MEAM (force field) predicts that Al7Ni (I4/mmm) has a unit cell volume of 242.4 Å³ and a number of atoms in the cell of 16.

PBE+D3(BJ) gives NbSSe (P3m1) a unit cell volume of 239.5 Å³ and a number of atoms in the cell of 12.

DFT-r2SCAN gives MgPtSn2 (Cmcm) a unit cell volume (16 atoms) of 342.7 Å³.

r2SCAN+U predicts that MnO4Ta (P-1) has a unit cell volume of 132.7 Å³ and a number of formula units Z of 2.

MACE-MPA-0 (machine-learned potential) predicts that In2N5Sc2Y (Imm2) has a unit cell volume of 255.4 Å³, a number of atoms in the cell of 20 and a volume per atom of 12.77 Å³.

DFT-r2SCAN predicts that CaO4Re (I41/amd) has a unit cell volume (24 atoms) of 357.4 Å³.

r2SCAN+rVV10 predicts that RbAlS8 (I-4) has a unit cell volume of 573.0 Å³ and a number of atoms in the cell of 20.

r2SCAN+U predicts that Mn3O16Sn3Te2 (Cm) has a unit cell volume (Z = 2) of 615.8 Å³.

DFT-PBEsol predicts that Sb3S4 (P63/m) has a unit cell volume of 336.5 Å³ and a number of atoms in the cell of 14.

PET-MAD-S 1.6 (machine-learned potential) gives Ti2MoCN2 (I4/mmm) a unit cell volume (Z = 2) of 117.9 Å³.

SevenNet-l3i5 (machine-learned potential) predicts that Ag3Cd (Pm-3m) has a unit cell volume (Z = 1) of 74.88 Å³ and a volume per atom of 18.72 Å³.

DFT-r2SCAN gives CrISe (Pmmn) a unit cell volume (6 atoms) of 174.1 Å³ and a volume per atom of 29.01 Å³.

DFT-r2SCAN predicts that Zr5TiAu2 (P-4m2) has a unit cell volume of 161.8 Å³ and a number of formula units Z of 1.

DFT-r2SCAN gives Pb3SeTe2 (I4/mmm) a unit cell volume (Z = 2) of 397.8 Å³ and a volume per atom of 33.15 Å³.

r2SCAN+U predicts that KNiO4Sb (Cm) has a unit cell volume (14 atoms) of 202.2 Å³.

DFT-PBE predicts that Cu2InZr (Fm-3m) has a unit cell volume of 267.2 Å³ and a number of atoms in the cell of 16.

PET-OMat-S (machine-learned potential) gives Ti2W5 (C2/m) a unit cell volume of 226.4 Å³ and a number of atoms in the cell of 14.

DFT-r2SCAN predicts that Sr2Pd12Ge7 (P-6) has a unit cell volume of 356.8 Å³ and a number of formula units Z of 1.

PET-OMAD-S (machine-learned potential) predicts that Si3Ge6C (R3m) has a unit cell volume (hexagonal axes) of 587.9 Å³ and a number of formula units Z of 3.

DFT-r2SCAN gives LaSiSr2 (P42/n) a unit cell volume (Z = 8) of 1161 Å³ and a volume per atom of 36.29 Å³.

PET-OMat-S (machine-learned potential) predicts that PdPtV (Pmmm) has a unit cell volume of 87.33 Å³ and a number of formula units Z of 2.

DFT-r2SCAN gives TiWN2 (P63/mmc) a unit cell volume of 78.96 Å³ and a number of formula units Z of 2.

SevenNet-l3i5 (machine-learned potential) predicts that TaAl5 (Cm) has a unit cell volume of 196.3 Å³ and a number of formula units Z of 2.

HISS predicts that GeIn2N4Zn (Pm) has a unit cell volume of 106.0 Å³ and a number of formula units Z of 1.

DFT-HSE06 predicts that K4BeSb2 (R-3m) has a unit cell volume (hexagonal axes) of 857.6 Å³ and a number of atoms in the cell of 21.

r2SCAN+rVV10 predicts that FrAuBr2Cl (I4/mmm) has a unit cell volume (Z = 4) of 650.2 Å³.

DFT-r2SCAN gives palladium(II) hexafluoropalladate(IV) (R-3c) a unit cell volume (hexagonal axes) of 309.6 Å³ and a number of formula units Z of 6.

DFT-r2SCAN gives Ca2MgO6Te (R-3) a unit cell volume (hexagonal axes) of 351.3 Å³ and a number of formula units Z of 3.

rev-vdW-DF2 gives Bi2MgTe4 (R-3m) a unit cell volume (hexagonal axes) of 683.3 Å³, a number of formula units Z of 3 and a volume per atom of 32.54 Å³.

DFT-r2SCAN gives RbS8Zr4 (R-3m) a unit cell volume (hexagonal axes, 39 atoms) of 1156 Å³.

DFT-PBEsol predicts that CoFe3Ni4 (I4/mmm) (remark: doubtful) has a unit cell volume (16 atoms) of 171.0 Å³.

DFT-PBEsol predicts that MoCu2 (C2/c) has a unit cell volume (Z = 4) of 153.6 Å³ and a volume per atom of 12.80 Å³.